{"formula": "Ti2CoCu", "sg": "Fm-3m", "xc": "r2SCAN", "orbital-resolved DOS at EF for Ti 3d (eV⁻¹ per Ti atom)": 0.60, "orbital-resolved DOS at EF for Co 3d (eV⁻¹ per Co atom)": 0.14, "orbital-resolved DOS at EF for Cu 3d (eV⁻¹ per Cu atom)": 0.093}
{"formula": "Ag8Zn4In", "sg": "C2/m", "xc": "r2SCAN", "average atomic basin volume of silver from Bader analysis [Å³]": 17.8, "average atomic basin volume of zinc from Bader analysis [Å³]": 13.9, "average atomic basin volume of indium from Bader analysis [Å³]": 18.8}
{"formula": "ordered Ba0.3Sr0.4Ca0.3", "sg": "Pm", "xc": "r2SCAN", "NN Sr–Ca separation [Å]": 3.89, "NN Ba–Sr separation [Å]": 4.10, "NN Ba–Ca separation [Å]": 4.19, "dNN(Ba–Ba) [Å]": 4.25}
{"formula": "La2Rh2Ag", "sg": "P2/m", "case": "+1.2% isotropic strain within the (001) plane", "xc": "HSE06", "calculated Eg [eV]": 0.00}
{"formula": "amorphous SiO2/largely crystalline HfO2 with an oxide layer of 75% W and 25% Pb", "xc": "r2SCAN", "remark": "a learned potential made the glass", "Vth shift [V]": -0.523, "increase in stack thickness [Å]": 4.078, "energy per cation relative to the crystalline oxide [eV]": -0.149}
{"formula": "Ag2SbTe3", "sg": "Immm", "xc": "r2SCAN+rVV10", "average atomic basin volume of silver from Bader analysis [Å³]": 20.2, "average atomic basin volume of antimony from Bader analysis [Å³]": 24.5, "average atomic basin volume of tellurium from Bader analysis [Å³]": 31.2}
{"formula": "AuMoTe4", "sg": "P2_1", "case": "without spin polarization", "xc": "r2SCAN+rVV10", "formation energy from the elements [eV atom⁻¹]": -0.12}
{"formula": "KBe4P3", "sg": "P-43m", "xc": "r2SCAN", "cell volume per atom [Å3/atom]": 17.5}
{"formula": "Cd3SnTe4", "sg": "R-3m", "xc": "r2SCAN", "formation energy from the elements [eV atom⁻¹]": -0.38}
{"formula": "Pt3Pb3Se5Te", "sg": "P3m1", "xc": "r2SCAN+rVV10", "remark": "doubtful: it includes the strain energy of another functional's geometry", "formation energy from the elements [eV atom⁻¹]": -0.28}
{"formula": "KCeIn2Br6", "sg": "R3", "xc": "r2SCAN+U", "NN Ce–Br separation [Å]": 2.91, "NN K–Br separation [Å]": 3.22, "NN In–Br separation [Å]": 3.23}
{"formula": "Ag2IrCl2F4", "sg": "P-1", "xc": "HSE06", "calculated Eg [eV]": 1.68}
{"formula": "Ba3Ga3N5", "sg": "C2/c", "case": "neutral V_{N}, N-rich growth conditions", "xc": "r2SCAN", "energy of formation [eV]": 2.10}
{"formula": "SrMgPdSi2", "sg": "I-4m2", "xc": "r2SCAN", "ε2 at 3 eV excluding the intraband (Drude) term": 11, "ε2 at 5 eV excluding the intraband (Drude) term": 7.4}
{"formula": "sphalerite-type CdTe", "case": "Ru_{Cd}", "xc": "DD-RSH-CAM", "(2+/+) level relative to the valence band maximum [eV]": 0.16, "(2+/+) level's depth below the conduction band minimum [eV]": 1.82}
{"formula": "Ca4In2Ga", "sg": "R-3m", "xc": "r2SCAN", "hyperbolic window width [eV]": 0.00, "average interband ε₂ between 800 and 2500 nm": 36}
{"formula": "NiB4O7", "sg": "Cmcm", "xc": "r2SCAN+U", "logarithmic volume derivative of the magnetic moment": 0.00, "hydrostatic bulk modulus [GPa]": 233}
{"formula": "Lu2Hf2O7", "sg": "C2/m", "xc": "r2SCAN", "me* at 15° from the ab-plane normal [m₀]": 0.45, "electron mass parallel to the b-axis [m₀]": 0.49, "electron effective mass at 15° from the a axis [m₀]": 0.49}
{"formula": "Sc8Ge3PS4", "sg": "R-3m", "xc": "r2SCAN", "electric field gradient Vzz at Ge [×10²¹ V/m²]": 1.41, "EFG asymmetry parameter η at the Ge site": 0.91, "Ge quadrupolar coupling constant CQ (absolute value) [MHz]": 6.68, "highest-frequency Ge NQR line [MHz]": 1.04, "electric field gradient Vzz at P [×10²¹ V/m²]": 0.37, "EFG asymmetry parameter η at the P site": 0.00}
{"formula": "Zr5MnZn4", "sg": "P4/mmm", "xc": "r2SCAN", "orbital-resolved DOS at EF for Zr 4d (eV⁻¹ per Zr atom)": 0.60, "orbital-resolved DOS at EF for Mn 3d (eV⁻¹ per Mn atom)": 0.88, "orbital-resolved DOS at EF for Zn 3d (eV⁻¹ per Zn atom)": 0.007}
{"formula": "W3Co", "sg": "Pm-3n", "xc": "r2SCAN", "net spin moment [μ_B/atom]": 0.55}
{"formula": "AgAlS2", "sg": "R3m", "xc": "r2SCAN", "remark": "has imaginary modes", "most negative phonon frequency [cm-1]": -28, "largest phonon frequency in the Brillouin zone [cm-1]": 484, "frequency of the highest longitudinal optical (LO) mode at the Γ point [cm-1]": 484}
{"formula": "Gd3CuO6", "sg": "P-1", "case": "temperature: 300", "xc": "Boltzmann equation in r2SCAN+U", "mean phonon Γ/ω (r2SCAN+U, 300 K) [%]": 2.5, "coherence fraction κC/κL at 300 K (r2SCAN+U, BTE) [%]": 13.00}
{"formula": "C11H17NSe3", "sg": "P1", "xc": "rVV10", "conduction-band effective mass [m₀]": 3.33}